Computed values

formula, space group, functional, remark, total spin moment per formula unit [μB]
Tl2AgUSe4, "P2/m, no. 10", r2SCAN+rVV10, -, 0.00
Eu2CN2Cl2, "C2/m, no. 12", PBEsol, -, 14.0
MnNi6In, "P4/mmm, no. 123", WC, -, 4.54
NaCeP2Se6, P21/c, RPBE, -, 1.0
Fe8Ga, I4/mmm, LDA, -, 17.01
Rb2RuCl4Br2, I4/mmm, r2SCAN, other calculations of this phase find no net moment, 2.00
MgPtMoO6, I41/amd, r2SCAN, -, 0.00
Ni47Ge16P, "I4/mmm, no. 139", r2SCAN, -, 0.00
Hf4NiGa, "P4/mcc, no. 124", r2SCAN, the magnetic order is undecided, 0.51
ZrCo2P2, "I4/mmm, no. 139", r2SCAN+rVV10, other calculations of this phase find no net moment, 1.31
Tl2Se, I422, r2SCAN+rVV10, -, 0.00
LiAcH3, "Pm-3m, no. 221", BEEF-vdW, -, 0.00
Li11Bi2I5, R3m, r2SCAN+rVV10, -, 0.00
GaVO2, "R-3m, no. 166", r2SCAN, -, 0.00
NaAg5In7, "Imm2, no. 44", r2SCAN, -, 0.00
FePdSn2Pb2, C2, PBE, another spin order may be lower, 1.85
VMo2C2, "R-3m, no. 166", r2SCAN, -, 0.00
ZrTaCo2, "P21/m, no. 11", PBEsol, -, 0.00
Bi2Sb2Te3, "R-3m, no. 166", r2SCAN+D4, -, 0.00
WNi3Rh2, Cmmm, r2SCAN, -, 0.35
ReN2, "P-6m2, no. 187", r2SCAN, -, 0.00
SrCdO2, "P3m1, no. 156", r2SCAN, -, 0.00
VO, Pmmn, HSE06, -, 0.00
V2GaC, "P63/mmc, no. 194", r2SCAN, -, 0.00